Computed values

compound, space group, case, theory, result
Hf2Zr2O, P-3m1, -, r²SCAN, ρ 9.87 g/cm^3; energy above the convex hull of competing phases 106 meV per atom; E_coh 6.50 eV per atom; DOS at the Fermi level 0.72 per eV per atom
Tm6UO12, R-3, Tm vacancy, r2SCAN with HSE06 band edges, "zero-phonon line energy E_ZPL for capture of an electron by the defect with charge -2 1.72 eV; structural relaxation energy after a defect of charge -2 captures an electron 1.03 eV; ⟨ħω⟩ (e⁻ capture, initial q = -2) 43 meV; lower-bound estimate of the Huang–Rhys parameter S for electron trapping in charge state -2 23.9; classical energy barrier to non-radiative electron capture by the defect in charge state -2 0.12 eV; emission peak energy for radiative electron capture in charge state -2 0.69 eV"